{"formula": "Fe3V3O10", "sg": "P-1", "xc": "r2SCAN+U", "volume of the unit cell (Z = 1) [Å³]": 161.9}
{"formula": "BiFeO3", "sg": "P4_1", "xc": "r2SCAN+U", "unit cell volume (Z = 4) [Å³]": 271.8}
{"formula": "GePt3S4", "sg": "Pmmm", "xc": "DFT (LDA)", "cell volume (8 atoms) [Å³]": 150.2, "volume per atom [Å³]": 18.77}
{"formula": "BaCuFeF6", "sg": "P2_1/c", "xc": "r2SCAN+U", "cell volume V (Z = 4) [Å³]": 515.2}
{"formula": "Cu3As2O8", "sg": "P-1", "xc": "MACE-MPA-0 (machine-learned potential)", "remark": "not the ground state", "unit cell volume (Z = 1) [Å³]": 171.0, "volume per atom [Å³]": 13.15}
{"formula": "BaIn2Te4", "sg": "Cccm", "xc": "DFT-r2SCAN", "conventional cell volume (28 atoms) [Å³]": 1093}
{"formula": "TiCu2Ir", "sg": "Fm-3m", "xc": "PET-OMat-S (machine-learned potential)", "unit-cell volume (Z = 4) [Å³]": 217.0}
{"formula": "Ca3HfAu4InBi3", "sg": "P-43m", "xc": "DFT-r2SCAN", "unit-cell volume [Å³]": 312.5, "number of formula units Z": 1}
{"formula": "ZnGeN2", "sg": "P-6m2", "xc": "optB88-vdW", "conventional cell volume [Å³]": 54.20, "number of atoms in the cell": 4}
{"formula": "MgTiN2", "sg": "R-3m", "xc": "DFT-PBEsol", "unit cell volume (hexagonal axes, 12 atoms) [Å³]": 116.1, "volume per atom [Å³]": 9.674}
{"formula": "LiMgInO3", "sg": "Imm2", "xc": "DFT-PBEsol", "unit-cell volume [Å³]": 123.0, "number of atoms in the cell": 12}
{"formula": "CaRu2S5O", "sg": "Cm", "xc": "DFT-r2SCAN", "volume of the unit cell (Z = 2) [Å³]": 300.4, "volume per atom [Å³]": 16.69}
{"formula": "TlSrPS4", "sg": "P2_1/m", "xc": "r2SCAN+rVV10", "conventional cell volume (Z = 2) [Å³]": 367.4, "volume per atom [Å³]": 26.24}
{"formula": "In4AlPAs4", "sg": "R3m", "xc": "DFT (LDA)", "unit cell volume (hexagonal axes, 30 atoms) [Å³]": 776.5}
{"formula": "Rh2HgGa", "sg": "P4_2/mmc", "xc": "DFT-PBEsol", "unit cell volume (Z = 4) [Å³]": 240.7}
{"formula": "Sr2Ge5N8", "sg": "P1", "xc": "DFT-r2SCAN", "unit cell volume [Å³]": 217.5, "number of atoms in the cell": 15}
{"formula": "wurtzite GaP", "xc": "r2SCAN+D4", "volume of the conventional unit cell [Å³]": 80.06, "number of formula units Z": 2}
{"formula": "Ag8Ge", "sg": "I4/mmm", "xc": "GFN1-xTB (tight binding)", "unit cell volume (Z = 2) [Å³]": 335.1}
{"formula": "WMo4", "sg": "Fmmm", "xc": "PET-MAD-S 1.6 (machine-learned potential)", "cell volume [Å³]": 317.0, "number of formula units Z": 4, "volume per atom [Å³]": 15.85}
{"formula": "TiTa2Si6", "sg": "C222", "xc": "DFT-PBEsol", "unit cell volume [Å³]": 254.3, "number of atoms in the cell": 18}
{"formula": "ZnSc2HfO6", "sg": "P-6m2", "xc": "vdW-DF3-opt1", "volume of the unit cell [Å³]": 120.7, "number of atoms in the cell": 10, "volume per atom [Å³]": 12.07}
{"formula": "tau7-Fe2Al3Si3", "xc": "DFT-r2SCAN", "volume of the conventional unit cell (Z = 8) [Å³]": 831.4, "volume per atom [Å³]": 12.99}
{"formula": "BaZr3O6", "sg": "R32", "xc": "PET-MAD-S 1.6+D3(BJ) (machine-learned potential)", "unit cell volume (hexagonal axes) [Å³]": 407.9, "number of formula units Z": 3}
{"formula": "ScTaP2", "sg": "P-3m1", "xc": "DFT-PBEsol", "cell volume V [Å³]": 135.7, "number of formula units Z": 2}
{"formula": "MgCeSn2", "sg": "I-42m", "xc": "DFT-PBEsol", "unit cell volume [Å³]": 810.2, "number of atoms in the cell": 32, "volume per atom [Å³]": 25.32}
{"formula": "In6SbAs2P3", "sg": "P31m", "xc": "GFN1-xTB (tight binding)", "cell volume V [Å³]": 337.4, "number of formula units Z": 1, "volume per atom [Å³]": 28.11}
{"formula": "ZrIr2Zn", "sg": "Fm-3m", "xc": "PET-OMAD-S (machine-learned potential)", "conventional cell volume [Å³]": 245.7, "number of formula units Z": 4}
{"formula": "Mo3Ge2Sn", "sg": "P3m1", "xc": "DFT-r2SCAN", "unit cell volume [Å³]": 253.6, "number of atoms in the cell": 12}
{"formula": "Y2C2IBr", "sg": "Cm", "xc": "PBE+D3(BJ)", "unit cell volume [Å³]": 271.4, "number of atoms in the cell": 12}
{"formula": "PtHfIrO6", "sg": "P2_1/c", "xc": "r2SCAN+rVV10", "unit-cell volume (72 atoms) [Å³]": 782.6}
{"formula": "CsRbPbBrI3", "sg": "Imm2", "xc": "optB88-vdW", "unit-cell volume [Å³]": 707.1, "number of formula units Z": 2, "volume per atom [Å³]": 50.51}
{"formula": "La6IrTe2", "sg": "P-62m", "xc": "MACE-MPA-0 (machine-learned potential)", "volume of the unit cell (9 atoms) [Å³]": 272.9, "volume per atom [Å³]": 30.32}